Calculated properties

rock-salt LaSe (Fm-3m), +0.5% biaxial strain in the (001) plane by PBEsol -> resistivity times mean free path, ρλ (in the basal plane) 11.89 10⁻¹⁶ Ω m², resistivity times mean free path, ρλ (along c) 11.51 10⁻¹⁶ Ω m², energy relative to the unstrained cell 0.884 meV/atom, mean in-plane stress, positive in tension 1.010 GPa
TiGa₂ (I4/mmm) by PBEsol -> resistivity times mean free path, ρλ (in the basal plane) 10.25 10⁻¹⁶ Ω m², resistivity times mean free path, ρλ (along c) 15.04 10⁻¹⁶ Ω m²
Pd (Fm-3m), -1.2% uniaxial strain along [001] by PBEsol -> resistivity times mean free path, ρλ (in the basal plane) 3.986 10⁻¹⁶ Ω m², resistivity times mean free path, ρλ (along c) 4.123 10⁻¹⁶ Ω m², energy relative to the unstrained cell 0.595 meV/atom, uniaxial stress, positive in tension -1.062 GPa
NiAs-type IrSn (P6₃/mmc) by PBEsol -> resistivity times mean free path, ρλ (in the basal plane) 9.848 10⁻¹⁶ Ω m², resistivity times mean free path, ρλ (along c) 14.31 10⁻¹⁶ Ω m²
Ba2N (R-3m) by r²SCAN -> resistivity times mean free path, ρλ (in the basal plane) 26.66 10⁻¹⁶ Ω m², resistivity times mean free path, ρλ (along c) 206.3 10⁻¹⁶ Ω m²
Y2C (R-3m), -3% biaxial strain in the (0001) plane by PBEsol -> resistivity times mean free path, ρλ (in the basal plane) 13.63 10⁻¹⁶ Ω m², resistivity times mean free path, ρλ (along c) 29.85 10⁻¹⁶ Ω m², energy relative to the unstrained cell 24.50 meV/atom, mean in-plane stress, positive in tension -6.142 GPa
gamma-vanadium dihydride, -1.5% biaxial strain in the (001) plane by WC -> resistivity times mean free path, ρλ (in the basal plane) 7.327 10⁻¹⁶ Ω m², resistivity times mean free path, ρλ (along c) 6.426 10⁻¹⁶ Ω m²
MoTaW₂ (P4/mmm), on the lattice of TiTaW2 by PBEsol -> resistivity times mean free path, ρλ (in the basal plane) 9.992 10⁻¹⁶ Ω m², resistivity times mean free path, ρλ (along c) 9.754 10⁻¹⁶ Ω m²
RuRh (P-3m1) by r²SCAN -> resistivity times mean free path, ρλ (in the basal plane) 4.427 10⁻¹⁶ Ω m², resistivity times mean free path, ρλ (along c) 6.416 10⁻¹⁶ Ω m²